Calculated properties

Formula & Symmetry & System & Functional & Result \\
\hline
IrTe6Cl3 & #167 & 193Ir Mössbauer resonance & r2SCAN+rVV10 & isomeric shift of iridium referred to Ir metal -0.90 mm/s \\
Cu2BeGeSe4 & #82 & - & r2SCAN+rVV10 & total magnetic moment per atom 0.0 μB/atom \\
Cs2Na2CeO4 & #12 & - & r2SCAN & V/N 19 Å³/atom \\
Cs2ScLuS4 & P-3m1 & - & LDA & computed band gap Eg 1.6 eV \\